Simulation summary

| Compound | Symmetry | Functional | Remark | Mixing enthalpy with respect to Fm$\bar{3}$m CsF and Fm$\bar{3}$m NaF [meV atom⁻¹] |
|---|---|---|---|---|
| ordered Cs$_{0.75}$Na$_{0.25}$F | Pm$\bar{3}$m, #221 | DFT-PBE | doubtful: the cell and its end members may not have kept one structure | 128.9 |